r2SCAN run on Zn4CuBa4Cs2Ge4Si25 (I-4, tetragonal) finished: decomposition energy (negative if stable) = 25 meV atom⁻¹, DOS at EF = 0.25 per eV per atom